Calculated properties

We ran r2SCAN on trigonal MgPd2Sn2 (space group P-3m1, no. 164) and found that its E_form is -0.5 eV atom⁻¹.
When the (10-1) surface of CaAg2IrF8 (space group P2/m) (ending in 2 F over F) is calculated with r2SCAN, the E_surf is 0.1 J m⁻².
When tetragonal Ga2SiTe (space group I-42d, no. 122) is calculated with HSE06 + SOC, the undoped thermopower S at 900 K with relaxation time inversely proportional to the DOS is 416 μV/K.
We ran HSE06 on monoclinic BaErFe4O7 (space group C2, no. 5) (remark: 4f moments left out) and found that its max abs(m) in Fe atomic spheres is 3.59 Bohr magnetons and its max abs(m) in O atomic spheres is 0.22 Bohr magnetons.
We ran r2SCAN on tetragonal La2Pd2O5 (space group P42/m, no. 84) and found that its E_form is -2.4 eV atom⁻¹.
When orthorhombic Fe3Co3Ga2 (space group Pmmm, no. 47) is calculated with r2SCAN, the shear modulus of elasticity is 84.2 GPa, the elastic modulus (E) is 218 GPa, the Poisson's ratio is 0.29, the ρ is 8.55 g cm⁻³, the bulk modulus (K) is 173 GPa and the universal anisotropy factor A_U is 2.6.
We ran r2SCAN on the (100) surface of Zr2Co2Al (space group P4/mbm) (6.9 Å film) and found that its E_surf is 2.2 J m⁻².
When tetragonal LiAgZnSiSe4 (space group I-4, no. 82) is calculated with HISS+SOC, the minimum optical phonon frequency ω_min at the Γ point (imaginary modes negative) is 54.98 1/cm.
We ran HSE06 on substitutional silver on the palladium site in L12 PdCu3 (1 in 8) and found that its substitution energy E_sub is 0.7 eV.
When cubic Sr2BiFeO6 (space group Fm-3m, no. 225) is calculated with r2SCAN+U, the net spin moment is 0.0 Bohr magnetons per atom.
We ran r2SCAN on rhombohedral BaMgAg4Zn2 (space group R-3m, no. 166) and found that its ε_1 at 633 nm is -15 and its imaginary dielectric function ε_2(633 nm) is 7.8.
When LaFeGa3 (space group Pm-3m) is calculated with r2SCAN, the d(log moment)/d(log volume) is 2.29 and the bulk modulus (K) is 78.5 GPa.